First-principles data

Compound & Space group & Case & Method & Remark & Result \\
\hline
Ba2InGe & P21/m & - & r2SCAN meta-GGA & - & energy above hull 22 meV/atom; cohesive energy 3.23 eV/atom; density 5.12 g/cm³ \\
tetragonal CeRuAsO & P4/nmm & - & r2SCAN meta-GGA & - & reflectance (450 nm) 34 %; reflectance (550 nm) 40 %; reflectance (633 nm) 45 %; reflectance (650 nm) 46 % \\
hexagonal Sc6CrBi2 & P-62m & - & r2SCAN meta-GGA & - & electrons per atom (filled shells, Bi 6p) 4.1; band centre from the Fermi level (filled shells, Bi 6p) -3.11 eV \\
cubic ScTiFe4 & F-43m & - & DFT (PBEsol) & doubtful & calculated band gap 0.0 eV \\
orthorhombic Ti2Sn3O10(150) surface & Pca21 & - & r2SCAN meta-GGA & - & surface energy 1.4 J/m2 \\
rhombohedral ordered Al0.5Ga1.5O3 & R3 & - & GFN1-xTB (tight binding) & - & volume 10 Å³/atom \\
orthorhombic Y3Mg2Au3Sn & Amm2 & - & r2SCAN meta-GGA & - & electrons per atom (filled shells, Y 4d) 2.2; band centre from the Fermi level (filled shells, Y 4d) -2.19 eV; electrons per atom (filled shells, Au 5d) 9.6; band centre from the Fermi level (filled shells, Au 5d) -5.12 eV; electrons per atom (filled shells, Sn 5s) 1.5; band centre from the Fermi level (filled shells, Sn 5s) -7.54 eV \\
KZrF5 & Immm & -1.5% biaxial strain in the (001) plane, other dimensions held & DFT (PBEsol) & - & lowest optical phonon at the zone centre (negative if imaginary) 27.57 cm⁻¹; mean electronic relative permittivity 1.960; long-wavelength refractive index (mean over directions) 1.400 \\
orthorhombic YMn2O5 & Pbam & V_O (q = 0) defect, Wyckoff site 4h, x = 0.15, y = 0.07, z = 0.5, oxygen-rich growth & r²SCAN+U & - & defect formation energy 2.9 eV \\
monoclinic CsBe2Br5 & C2 & - & HSE06 hybrid DFT & - & calculated band gap 6.1 eV \\
monoclinic AmP7 & P21/c & - & r2SCAN meta-GGA & - & energy of formation -0.4 eV/atom \\
Ti3Ta3Pt2 & Pmm2 & - & r2SCAN meta-GGA & metallic, and in good metals electrons carry most of the heat & bulk over shear modulus 1.89; longitudinal sound speed 5.11 km/s; transverse sound speed 2.85 km/s; mean sound speed 3.17 km/s; Debye temperature 371 K; minimum lattice thermal conductivity 0.93 W/(m K) \\
triclinic Cs3YAl2V8Si14O46 & P1 & - & r²SCAN+U+rVV10 & the magnetic order is undecided & largest atomic moment 1.60 μB; magnetisation 0.04 T; lead of parallel spins over the best other order -11 meV per magnetic atom \\
CsSbBr6 & R-3 & - & r2SCAN meta-GGA & - & lowest optical phonon at the zone centre (negative if imaginary) 32.88 cm⁻¹ \\
calcite CaCO3 & R-3c & hole carriers & HSE06+SOC & - & Seebeck coefficient at 900 K (doping 1e+18 per cm³) 861 μV/K; Seebeck coefficient at 900 K (doping 1e+19 per cm³) 663 μV/K; Seebeck coefficient at 900 K (doping 1e+20 per cm³) 464 μV/K; Seebeck coefficient at 900 K (doping 1e+21 per cm³) 266 μV/K \\
SrRu2O6 & P-31m & +1.6% biaxial strain in the (10-10) plane & DFT (PBEsol) & - & lowest optical phonon at the zone centre (negative if imaginary) 102.4 cm⁻¹ \\
cubic ScMgPdSn & F-43m & - & r2SCAN meta-GGA & - & absorption of a small sphere in water (400 to 700 nm) 17 μm²/μm³; absorption of a small sphere in water (700 to 1350 nm) 6.6 μm²/μm³ \\
hexagonal ordered Ga0.5Al0.5Te & P-6m2 & - & r²SCAN+rVV10 & - & rms displacement at 298 K (Ga, c) 0.132 Å; rms displacement at 298 K (Ga, perpendicular to c) 0.125 Å; rms displacement at 298 K (Al, c) 0.131 Å; rms displacement at 298 K (Al, perpendicular to c) 0.129 Å; rms displacement at 298 K (Te, c) 0.142 Å; rms displacement at 298 K (Te, perpendicular to c) 0.115 Å \\
tetragonal PdCuIn4 & P4/mmm & - & r2SCAN meta-GGA & - & mean Bader charge (Pd) -0.91 e; mean Bader charge (Cu) -0.50 e; mean Bader charge (In) 0.35 e \\
monoclinic Hg3GeTe2F6 & C2/m & - & r²SCAN+rVV10 shifted to the HSE06 gap & - & refractive index at 589 nm (at 24° from a) 2.33; refractive index at 589 nm (along b) 2.58; refractive index at 589 nm (at 34° from c) 2.67 \\
tetragonal AlRh & I41/amd & in the unit cell of AlCu & HISS & - & calculated band gap 0.0 eV \\
monoclinic Ca2Ge2Si & C2/m & - & r2SCAN meta-GGA & - & elastic constant (C44) 45.6 GPa; elastic constant (C55) 33.8 GPa; elastic constant (C66) 30.1 GPa; elastic constant (C15) -14.1 GPa; elastic constant (C25) 4.2 GPa; elastic constant (C35) -11.6 GPa \\
orthorhombic HgAsP & Pna21 & temperature: 600, bands: hse06, carriers: holes, doping: 19 & AMSET without the carriers' screening of phonons (r²SCAN's bands fitted to HSE06's, with spin-orbit coupling) & - & Seebeck coefficient with 10¹⁹ holes per cm³ at 600 K by AMSET 408 μV/K; peak power factor with holes at 600 K by AMSET 26.1 μW/(cm K²); peak power factor with holes at 600 K by AMSET along the best axis 35.6 μW/(cm K²); ratio of the best axis's peak power factor with holes at 600 K by AMSET to the worst axis's at that doping 1.7 \\
cubic LuPd (100)/orthorhombic ZnAs (100) stack & - & - & r²SCAN+rVV10 & - & shortest distance across 2.71 Å; interface dipole -0.96 eV \\